DFT results

CsNaCdTe2 (Cccm, #66) was studied in HSEsol, where its net moment m per formula unit equals 0.00 μB. Fe3Sb (Fm-3m, #225) was studied in r2SCAN, where its net moment m per formula unit equals 7.29 μB. Within rSCAN, half-Heusler IrMnSb is found to have a net moment m per formula unit of 3.3 μB. Within optB88-vdW, YScMn2CSi2 (Cm, #8) is found to have a net moment m per formula unit of 1.71 μB. zinc-blende copper(I) fluoride was studied in LAK, where its net moment m per formula unit equals 0.1 μB. Within r2SCAN, Li3PtAl (R3m, #160) is found to have a net moment m per formula unit of 0.00 μB. Within r2SCAN+rVV10, SrHg6Te (Cmcm) is found to have a net moment m per formula unit of 0.00 μB. 2H-tungsten diselenide (P6_3/mmc, #194) was studied in r2SCAN+rVV10, where its net moment m per formula unit equals 0.00 μB. U2Ni3B (P63/mmc) was studied in r2SCAN, where its net moment m per formula unit equals 2.86 μB. Within r2SCAN, YMnRuO6 (P-31c, #163) is found to have a net moment m per formula unit of 0.00 μB. Within r2SCAN, Ti4WC5 (C2/m) is found to have a net moment m per formula unit of 0.00 μB. Within r2SCAN, Li2MnOS (Pmma, #51) is found to have a net moment m per formula unit of 0.00 μB. Within r2SCAN+U, CoMoCl5 (C2/m) is found to have a net moment m per formula unit of 0.00 μB. Sn2TeSe3 (P-3m1, #164) was studied in r2SCAN+rVV10, where its net moment m per formula unit equals 0.00 μB. CsTlCuCl4 (P2_1/m, #11) was studied in r2SCAN+rVV10, where its net moment m per formula unit equals 0.00 μB. Within r2SCAN, SrPdBi (Pnma) is found to have a net moment m per formula unit of 0.00 μB. Within LDA+U, SmTl (Pm-3m) (remark: other calculations of this phase find no net moment) is found to have a net moment m per formula unit of 5.87 μB. Within r2SCAN+rVV10, CoPt4Cu5 (P-1, #2) is found to have a net moment m per formula unit of 2.81 μB. Within r2SCAN+rVV10, Cu3Se2S6 (R-3, #148) is found to have a net moment m per formula unit of 0.00 μB. Ni2Cu3 (Immm, #71) was studied in PBE, where its net moment m per formula unit equals 0.38 μB. YSc6Se8 (Immm) was studied in r2SCAN, where its net moment m per formula unit equals 0.00 μB. AgAu2Sc6Ga3O15 (Cmc2_1, #36) was studied in r2SCAN, where its net moment m per formula unit equals 0.00 μB. Within HSE06, NaVO2 (C2/m, #12) (remark: other calculations of this phase find no net moment) is found to have a net moment m per formula unit of 2.0 μB. Within r2SCAN, GdNiRh (Imma) is found to have a net moment m per formula unit of 7.0 μB.